BaI2O6 [C2/c] / SevenNet-l3i5 (machine-learned potential) (remark: doubtful: it relaxed to a cell whose proportions differ from the given one's by over 8%) / cell volume (Z = 4): 722.5 Å³ / volume per atom: 20.07 Å³
TiGeO4 [P63mc] / DFT (LDA) / volume of the unit cell (Z = 2): 268.8 Å³ / volume per atom: 22.40 Å³
Pb2MnUO6 [R3] / r²SCAN+U / unit cell volume (hexagonal axes): 441.0 Å³ / number of formula units Z: 3
silver manganese indium sulfide (AgMnInS3) [P1] / DFT-r2SCAN / unit-cell volume (6 atoms): 141.2 Å³
L12 Rh3Nb / DFT-PBEsol / cell volume (4 atoms): 56.86 Å³
ruthenium niobium oxide (Ru2NbO6) [C2/m] / DFT-r2SCAN / cell volume (Z = 4): 395.3 Å³
C14 Cr2Ti [P63/mmc] / OFR2 / cell volume V (12 atoms): 157.2 Å³
Sn3As4 [P-43m] / r²SCAN+rVV10 / unit cell volume (Z = 1): 192.8 Å³
silver aluminum zirconium selenide (AgAlZrSe4) [I-4] / PET-OMAD-S (machine-learned potential) / unit-cell volume (14 atoms): 375.0 Å³
Sc2PdAuAg2 intermetallic [Amm2] / DFT-HSE06 / unit cell volume (12 atoms): 218.4 Å³
Hg4Cd3STe6 [Cm] / DFT-PBEsol / volume of the conventional unit cell: 917.3 Å³ / number of atoms in the cell: 28
dysprosium nickel antimonide (DyNiSb) [F-43m] / DFT-r2SCAN / unit-cell volume: 251.2 Å³ / number of atoms in the cell: 12